DFT results

(110) NiRu$_2$Ga$_3$ surface (Cmmm), a half-occupied layer of Ni termination above Ga | r²SCAN | surface energy: 2.05 J/m^2
monoclinic GdNbO$_4$ | HSE06 | cutoff MFP giving half of the total lattice thermal conductivity at room temperature by the BTE with the HSE06 hybrid functional: 16.4 nm | relative weight of the four-phonon channel in the scattering of phonons that carry heat, from HSE06-based Boltzmann transport at room temperature: 9.5 %
FeRu$_3$ (I4/mmm) | PBEsol (remark: not the ground state) | elastic constant C$_{12}$: 214.7 GPa | elastic constant C$_{13}$: 192.9 GPa | elastic constant C$_{33}$: 381.8 GPa | elastic constant C$_{44}$: 222.3 GPa | maximum site-projected spin moment: 1.217 μB | Poisson's ratio (Voigt–Reuss–Hill average): 0.240
Ba2HfS4 (P21/m) | r2SCAN+rVV10 | density-of-states mass of conduction electrons: 0.72 m0 | N$_c$ at room temperature: 1.5e+19 cm⁻³ | energy separation between the two lowest conduction bands: 0.61 eV | effective hole mass: 1.5 m0 | DOS effective mass m*$_{DOS}$ (holes): 2.6 m0 | 300 K effective density of valence-band states N$_V$: 1e+20 cm⁻³
Li$_8$N$_2$Se (I4$_1$md), holes | r2SCAN+SOC (remark: The holes are so heavy that they may hop rather than move in bands, which the calculation assumes) | Seebeck coefficient at room temperature and a carrier concentration of 1e+18 cm⁻³: 813 uV/K | Seebeck coefficient at room temperature and a carrier concentration of 1e+19 cm⁻³: 615 uV/K | Seebeck coefficient at room temperature and a carrier concentration of 1e+20 cm⁻³: 416 uV/K | Seebeck coefficient at room temperature and a carrier concentration of 1e+21 cm⁻³: 219 uV/K
SrMgS4 (I222) | r2SCAN+D3(BJ)-ATM | min. optical phonon freq. at Γ (imag. as negative): 97.44 cm-1 | mean high-frequency relative permittivity: 5.373 | directionally averaged long-wavelength refractive index: 2.318
δ-Y$_2$S$_3$ (P2$_1$/m) | r²SCAN | E$_f$: -2.40 eV/atom; vs experiment: formation enthalpy = -1180 kJ/mol, or -2.446 eV/atom (298 K)
Ca$_2$La$_3$Ru (Immm) | r²SCAN | ρλ along the worst axis: 32.4 ×10⁻¹⁶ Ω m²